Simulation summary

HSE predicts that Fe on Ga's site next to Zn on Ga's site in β-Ga2O3 (C2/m) has a net spin moment (charge 0) of 4 μB and a net spin moment (charge -1) of 5 μB. DD-r2SCANH predicts that In2SeTe (P1, triclinic) has a computed band gap of 1.26 eV.